At the r2SCAN+U level, trigonal PuScLiCl6 (space group P-31c) shows a shortest Sc–Cl distance of 2.51 Å, a shortest Li–Cl distance of 2.56 Å and a shortest Pu–Cl distance of 2.87 Å.
At the r²SCAN level, orthorhombic AlSc3B4 (space group Pmmm) shows a minimum B–B interatomic distance of 1.80 Å, a shortest Sc–B distance of 2.50 Å and a shortest Al–B distance of 2.54 Å.